Formula; Symmetry; Case; Method; Remark; Result
ReLi5O6; C2/m, monoclinic; substitutional N on the O site, 4i site at (0.27, 0, 0.73); r2SCAN with HSE06 band edges; -; "ZPL (e⁻ capture at q = 0) 1.87 eV; relaxation energy for electron capture in charge state 0 1.21 eV; mean phonon energy Eph for capture of an electron by the 0 charge state 55 meV; Huang–Rhys factor S (lower bound, electron capture, q = 0) 22.1; classical electron capture barrier for charge state 0 0.09 eV"
4H-SiC; -; Mn interstitial; r2SCAN with HSE06 band edges; further charges may be stable; "ZPL (e⁻ capture at q = +2) 2.15 eV; relaxation energy for electron capture in charge state +2 0.29 eV; mean phonon energy Eph for capture of an electron by the +2 charge state 93 meV; Huang–Rhys factor S (lower bound, electron capture, q = +2) 3.1; classical electron capture barrier for charge state +2 2.95 eV; peak emission energy Eem for electron capture at charge +2 (if radiative) 1.86 eV"
1T-SnS2; -; S-on-Sn antisite; HSE; further charges may be stable; "ZPL (e⁻ capture at q = +1) 2.07 eV; relaxation energy for electron capture in charge state +1 0.39 eV; mean phonon energy Eph for capture of an electron by the +1 charge state 35 meV; Huang–Rhys factor S (lower bound, electron capture, q = +1) 11.1; classical electron capture barrier for charge state +1 1.80 eV; peak emission energy Eem for electron capture at charge +1 (if radiative) 1.68 eV"
high-pressure clinoenstatite (MgSiO3); -; Mg self-interstitial; r2SCAN with HSE06 band edges; further charges may be stable; "E_ZPL (hole capture, initial charge 0) 3.89 eV; dFC (hole capture, initial charge state 0) 1.81 eV; avg. phonon energy (h⁺ capture at q = 0) 84 meV; lower limit on the Huang–Rhys factor for hole capture by a center of charge 0 21.7; classical nonradiative hole-trapping barrier (defect charge 0 before capture) 0.60 eV; luminescence band maximum for radiative capture of a hole by the defect with charge 0 2.08 eV"
monoclinic GeP; -; substitutional O on the P site, 4i site at (0.34, 0, 0.32); r2SCAN+rVV10 with HSE06 band edges; further charges may be stable; "ZPL (e⁻ capture at q = +1) 0.81 eV; relaxation energy for electron capture in charge state +1 0.09 eV; peak emission energy Eem for electron capture at charge +1 (if radiative) 0.72 eV; full width at half maximum of the emission band at 300 K for electron capture at charge +1 0.16 eV"
SnPO3F; P2_1/c, monoclinic; substitutional Pr on the Sn site; r2SCAN+rVV10 with HSE06 band edges; -; "E_ZPL (hole capture, initial charge 0) 3.10 eV; dFC (hole capture, initial charge state 0) 1.31 eV; avg. phonon energy (h⁺ capture at q = 0) 44 meV; lower limit on the Huang–Rhys factor for hole capture by a center of charge 0 29.6; classical nonradiative hole-trapping barrier (defect charge 0 before capture) 0.61 eV; luminescence band maximum for radiative capture of a hole by the defect with charge 0 1.79 eV"
Sr2TiO9P2; Cc, monoclinic; substitutional Cl on the O site, site at 0.0 0.21 0.0, multiplicity 4, Wyckoff letter a; r2SCAN with HSE06 band edges; further charges may be stable; "E_ZPL (hole capture, initial charge 0) 3.49 eV; dFC (hole capture, initial charge state 0) 0.94 eV; avg. phonon energy (h⁺ capture at q = 0) 88 meV; lower limit on the Huang–Rhys factor for hole capture by a center of charge 0 10.6; classical nonradiative hole-trapping barrier (defect charge 0 before capture) 1.74 eV; luminescence band maximum for radiative capture of a hole by the defect with charge 0 2.55 eV"
ordered ZnTe0.75Se0.25; P-43m, cubic; vacant Se site; r2SCAN+rVV10 with HSE06 band edges; -; "E_ZPL (hole capture, initial charge +1) 1.43 eV; avg. phonon energy (h⁺ capture at q = +1) 12 meV; classical nonradiative hole-trapping barrier (defect charge +1 before capture) 0.07 eV"
CrCaO4; I4_1/amd, tetragonal; substitutional N on the O site; r2SCAN with HSE06 band edges; -; "ZPL (e⁻ capture at q = 0) 1.13 eV; relaxation energy for electron capture in charge state 0 0.60 eV; mean phonon energy Eph for capture of an electron by the 0 charge state 74 meV; Huang–Rhys factor S (lower bound, electron capture, q = 0) 8.1; classical electron capture barrier for charge state 0 0.12 eV; peak emission energy Eem for electron capture at charge 0 (if radiative) 0.53 eV"
Mg2ZnN2; I4/mmm; Cr on Mg's site; r2SCAN with HSE06 band edges; further charges may be stable; "ZPL (e⁻ capture at q = +3) 1.07 eV; relaxation energy for electron capture in charge state +3 0.43 eV; mean phonon energy Eph for capture of an electron by the +3 charge state 33 meV; Huang–Rhys factor S (lower bound, electron capture, q = +3) 12.9; classical electron capture barrier for charge state +3 0.24 eV; peak emission energy Eem for electron capture at charge +3 (if radiative) 0.64 eV"
RbYO2; R-3m; Rb on Y's site; r2SCAN with HSE06 band edges; further charges may be stable; "ZPL (e⁻ capture at q = -1) 3.45 eV; relaxation energy for electron capture in charge state -1 1.00 eV; mean phonon energy Eph for capture of an electron by the -1 charge state 38 meV; Huang–Rhys factor S (lower bound, electron capture, q = -1) 26.2; classical electron capture barrier for charge state -1 1.49 eV; peak emission energy Eem for electron capture at charge -1 (if radiative) 2.45 eV"
ordered Mg0.75Hg0.25O; Cmmm, orthorhombic; vacant O site, 4h site at (0.22, 0, 0.5); r2SCAN with HSE06 band edges; further charges may be stable; "E_ZPL (hole capture, initial charge 0) 1.17 eV; dFC (hole capture, initial charge state 0) 0.69 eV; avg. phonon energy (h⁺ capture at q = 0) 44 meV; lower limit on the Huang–Rhys factor for hole capture by a center of charge 0 15.7; classical nonradiative hole-trapping barrier (defect charge 0 before capture) 0.09 eV"